Ni₂AuIn (space group I4̄m2, No. 119) | DFT (r2SCAN) | imaginary part of the interband dielectric function at 0.5 eV: 47 | imaginary part of the interband dielectric function at 0.75 eV: 58 | imaginary part of the interband dielectric function at 1 eV: 38 | imaginary part of the interband dielectric function at 1.25 eV: 24 | imaginary part of the interband dielectric function at 1.5 eV: 19 | imaginary part of the interband dielectric function at 2 eV: 14
SrLa₅As₆ (space group C2/m, No. 12) | r2SCAN+rVV10 | imaginary part of the interband dielectric function at 3 eV: 5.5 | imaginary part of the interband dielectric function at 5 eV: 7.9
Pd₃HgH (space group Pm3̄m, No. 221) | DFT (r2SCAN) | imaginary part of the interband dielectric function at 0.5 eV: 23 | imaginary part of the interband dielectric function at 0.75 eV: 16 | imaginary part of the interband dielectric function at 1 eV: 18 | imaginary part of the interband dielectric function at 1.25 eV: 21 | imaginary part of the interband dielectric function at 1.5 eV: 24 | imaginary part of the interband dielectric function at 2 eV: 18
MgPdPtGa (space group F-43m) | DFT (r2SCAN) | imaginary part of the interband dielectric function at 3 eV: 6.4 | imaginary part of the interband dielectric function at 5 eV: 6.8
ThNiIn (space group P6̄2m, No. 189) | DFT (r2SCAN) | imaginary part of the interband dielectric function at 3 eV: 15 | imaginary part of the interband dielectric function at 5 eV: 8.1
Sc3MgO (space group Pmmm) | DFT (r2SCAN) | imaginary part of the interband dielectric function at 3 eV: 7.1 | imaginary part of the interband dielectric function at 5 eV: 5.5
WCr₂ (space group Fd3̄m, No. 227) | DFT (r2SCAN) | imaginary part of the interband dielectric function at 0.5 eV: 92 | imaginary part of the interband dielectric function at 0.75 eV: 50 | imaginary part of the interband dielectric function at 1 eV: 38 | imaginary part of the interband dielectric function at 1.25 eV: 41 | imaginary part of the interband dielectric function at 1.5 eV: 37 | imaginary part of the interband dielectric function at 2 eV: 39
Zr2MnSi2 (space group P4/mbm) | DFT (r2SCAN) | imaginary part of the interband dielectric function at 0.5 eV: 38 | imaginary part of the interband dielectric function at 0.75 eV: 34 | imaginary part of the interband dielectric function at 1 eV: 30 | imaginary part of the interband dielectric function at 1.25 eV: 29 | imaginary part of the interband dielectric function at 1.5 eV: 25 | imaginary part of the interband dielectric function at 2 eV: 18
LaNbSn (space group P4/nmm, No. 129) | DFT (r2SCAN) | imaginary part of the interband dielectric function at 3 eV: 14 | imaginary part of the interband dielectric function at 5 eV: 7.9
MgRhGa (space group I4mm, No. 107) | DFT (r2SCAN) | imaginary part of the interband dielectric function at 3 eV: 14 | imaginary part of the interband dielectric function at 5 eV: 8.5
La₂Ir₄GaSi₃ (space group P4̄m2, No. 115) | DFT (r2SCAN) | imaginary part of the interband dielectric function at 0.5 eV: 44 | imaginary part of the interband dielectric function at 0.75 eV: 32 | imaginary part of the interband dielectric function at 1 eV: 30 | imaginary part of the interband dielectric function at 1.25 eV: 22 | imaginary part of the interband dielectric function at 1.5 eV: 27 | imaginary part of the interband dielectric function at 2 eV: 15
Sc₄CTe₂S (space group P2/m, No. 10) | DFT (r2SCAN) | imaginary part of the interband dielectric function at 3 eV: 8.7 | imaginary part of the interband dielectric function at 5 eV: 8.7